First-principles data

| crystal | space group | theory | remark | ω_max(Γ) [cm^-1] |
|---|---|---|---|---|
| tetragonal ordered Ga0.25Al0.75N | I-42m | DFT (PBEsol) | without LO-TO splitting | 711 |